## Sr3Ir2C in C2/c
r²SCAN results
conventional cell volume: 588.2 Å³
number of formula units Z: 4

## Cs2K2HgSb2 in R-3m
LDA results
volume of the conventional unit cell (hexagonal axes, Z = 3): 934.2 Å³

## CaNbGe3 in P6_3/mmc
r²SCAN results
cell volume V (10 atoms): 204.1 Å³
volume per atom: 20.41 Å³

## Pd2NiSiGe2 in P-4m2
SG4 results
conventional cell volume: 86.35 Å³
number of atoms in the cell: 6
volume per atom: 14.39 Å³

## Cs2Pa(O2)F5 in P1
r2SCAN+rVV10 results
unit-cell volume (10 atoms): 185.5 Å³
volume per atom: 18.55 Å³

## Mg2Rh3In in Cmmm
HSE results
cell volume (Z = 2): 183.0 Å³

## BiGa2Al3As6 in P3m1
GFN1-xTB (tight binding) results
unit cell volume: 289.7 Å³
number of formula units Z: 1

## LaRu2NiGa4 in R-3m
SevenNet-l3i5 (machine-learned potential) results
unit-cell volume (hexagonal axes): 407.4 Å³
number of formula units Z: 3
volume per atom: 16.97 Å³

## TeSe2 in P4_32_12
PET-OMAD-S (machine-learned potential) results
volume of the conventional unit cell: 347.8 Å³
number of formula units Z: 4
volume per atom: 28.98 Å³

## AgAlSiSe4 in I-4
HSE results
conventional cell volume: 349.2 Å³
number of atoms in the cell: 14

## Mg3HgPo4 in I-42m
r2SCAN+rVV10 results
cell volume (16 atoms): 588.8 Å³

## MgRh5Zn4 in P4/mmm
r²SCAN results
unit cell volume: 135.8 Å³
number of atoms in the cell: 10
volume per atom: 13.58 Å³

## ThP2 in P4/nmm
GGA-PBEsol results
conventional cell volume (Z = 2): 126.7 Å³
volume per atom: 21.12 Å³

## C15H7NO3S in P-1
r2SCAN+rVV10 results
unit cell volume: 571.3 Å³
number of formula units Z: 2
volume per atom: 10.58 Å³

## Ca6Se3O2 in C2/m
GGA-PBEsol results
volume of the conventional unit cell (22 atoms): 485.4 Å³

## La2PtAs2 in P6_3/mmc
PET-OMat-S (machine-learned potential) results
volume of the conventional unit cell: 255.1 Å³
number of formula units Z: 2